Computed values

Ca2TiSnSi2O10 (P-1), electrons / HSE06 with spin–orbit coupling / (PF/τ)_max (300 K) 13 ×10¹⁰ W/(m K² s) / (PF/τ)_max (600 K) 13 ×10¹⁰ W/(m K² s) / (PF/τ)_max (900 K) 13 ×10¹⁰ W/(m K² s)